Simulation summary

As5 Sn6 in C2/m, no. 12 by r2SCAN+rVV10 → average atomic basin volume of tin from Bader analysis 25.7 Å^3, average atomic basin volume of arsenic from Bader analysis 25.8 Å^3
Cu1 Pd5 Pt2 in Immm, no. 71 by DFT-r2SCAN → average atomic basin volume of palladium from Bader analysis 14.6 Å^3, average atomic basin volume of platinum from Bader analysis 16.5 Å^3, average atomic basin volume of copper from Bader analysis 11.1 Å^3